DFT results

BaHfS3 (R-3c) | HSE06 | volume of the conventional unit cell (hexagonal axes): 739.0 Å³ | number of formula units Z: 6
PtNi₄Co₂Mn (Fmm2) | MACE-MPA-0 (machine-learned potential) | volume of the unit cell (Z = 4): 382.9 Å³
BN (boron nitride) (Fmm2) | r²SCAN+rVV10 | unit cell volume: 70.82 Å³ | number of atoms in the cell: 8
SnCoLiNaO₄ (P2/m) | HISS | unit cell volume (8 atoms): 85.72 Å³
zinc-blende beryllium polonide | PET-MAD-S 1.6 (machine-learned potential) | unit cell volume: 200.3 Å³ | number of formula units Z: 4
IrHf2TaO8 (Cmm2) | r²SCAN | unit cell volume: 286.6 Å³ | number of atoms in the cell: 24 | volume per atom: 11.94 Å³
ZrHf₃O₈ (Cmmm) | PBE | cell volume V: 262.8 Å³ | number of formula units Z: 2
GaZnMn₆N₂ (Fm3̄m) | r²SCAN | conventional cell volume (40 atoms): 486.8 Å³
Pt₂CeMgP₂ (P3̄m1) | LDA | unit cell volume: 103.2 Å³ | number of formula units Z: 1 | volume per atom: 17.19 Å³
AgLiTeBr₆ (R3) | r²SCAN+D3(BJ) | volume of the unit cell (hexagonal axes, 27 atoms): 768.0 Å³
calcite-type aluminium orthoborate | r²SCAN | volume of the unit cell (hexagonal axes, 30 atoms): 237.3 Å³
Mg5BeNiSe8 (Immm) | HSE06 | unit cell volume (30 atoms): 609.0 Å³
Ca₂TeBr₂ (R3m) | HSE06+D3 | unit-cell volume (hexagonal axes, 30 atoms): 928.2 Å³
double perovskite MgLa₂GeO₆ | r²SCAN | unit cell volume (hexagonal axes, Z = 3): 351.9 Å³
anatase hafnium dioxide | PET-OMat-S+D3(BJ) (machine-learned potential) | unit cell volume (12 atoms): 167.7 Å³
BiPt₂Np₂ (P4/mbm) | r²SCAN | volume of the conventional unit cell (Z = 2): 237.7 Å³ | volume per atom: 23.77 Å³